HSE06 predicts that Bi2FeSnO6 (space group P21/c) has a maximum absolute site-projected moment within Fe spheres of 3.46 μ_B.

r2SCAN predicts that a crystalline Mo₃ScN₄ gate electrode on Al₂O₃, with 7 interfacial O atoms per nm² (remark: a learned potential made the glass) has a vacuum work function of the separated metal slab of 5.155 eV.

r2SCAN predicts that hexagonal IrSc₆P₂ (space group P6̄2m) has a net μ_spin (SOC) of 3.61 μB per formula unit.

r2SCAN predicts that SrMgZnAl2 (space group Imm2) has a spectral width of the hyperbolic regime of 0.00 eV and a mean imaginary part of the interband dielectric function from 800 to 2500 nm of 19.

GAM predicts that tetragonal ZnBa₂O₂ClBr (space group I4mm) has a static dielectric constant of 14.8.

r2SCAN gives LiBa2AgO4 (space group P4/mmm) a principal component of the electric field gradient at the lithium site of 0.44 ×10²¹ V/m², an asymmetry parameter of the electric field gradient at Li of 0.00, a size of the Li NMR quadrupolar coupling CQ of 0.423 MHz, a highest nuclear quadrupole resonance frequency of lithium of 0.212 MHz, a principal component of the electric field gradient at the silver site of 5.67 ×10²¹ V/m² and an asymmetry parameter of the electric field gradient at Ag of 0.00.

HSE06 + spin-orbit coupling predicts that p-type transport in monoclinic Ca₂LiSiN₃ (space group P2₁/c) has a Seebeck coefficient at 300 K and a carrier concentration of 1e+18 cm⁻³ of 741 μV/K, a Seebeck coefficient at 300 K and a carrier concentration of 1e+19 cm⁻³ of 543 μV/K, a Seebeck coefficient at 300 K and a carrier concentration of 1e+20 cm⁻³ of 346 μV/K and a Seebeck coefficient at 300 K and a carrier concentration of 1e+21 cm⁻³ of 154 μV/K.

r2SCAN+D3(BJ) predicts that a free-standing 2D crystal of In₂O (bilayer, 180° twist, In on top of In) has a density of states N(E) averaged over approximately EF ± 0.2 eV of 0.114 states/eV per atom.

r2SCAN predicts that Cs3KOs2O8 (space group P-3m1) has a total magnetic moment per atom of 0.00 Bohr magnetons per atom.

r2SCAN gives the rhombohedral NbHf₃C₄(0001) surface (space group R3̄m) (outermost layer a half-occupied layer of Nb, subsurface C) a γ_surf of 3.97 J m-2.

HSE06 predicts that rhombohedral CrSc₃Mg₂S₈ (space group R3̄m) has a calculated min. direct gap of 2.79 eV.

PET-MAD-S 1.6 (machine-learned potential) predicts that cubic RhYLiSb (space group F4̄3m) has a lowest ω_opt(Γ) (< 0 if imaginary) of 99.48 cm⁻¹.